According to r2SCAN, RhAs/4H-SiC(0001) has a specific interface energy γ_i of 0.97 J/m^2.

According to r2SCAN, TiNi/β-Ga₂O₃(001) has a specific interface energy γ_i of -3.31 J/m^2.

According to r2SCAN, La2Ni3 on GaN(0001) has a specific interface energy γ_i of 0.61 J/m^2.

According to r2SCAN, Nb₃In/SiGe(100) has a specific interface energy γ_i of 0.32 J/m^2.

According to r2SCAN, Cr/Ge(111) has a specific interface energy γ_i of 1.23 J/m^2.

According to r2SCAN, TaB/GaN(10-10) has a specific interface energy γ_i of 2.00 J/m^2.

At the r2SCAN level, BaSi/Si(111), with segregated Se shows a specific interface energy γ_i of -0.23 J/m^2.

According to r2SCAN, Sr/In₂AsP(110) has a specific interface energy γ_i of -2.68 J/m^2.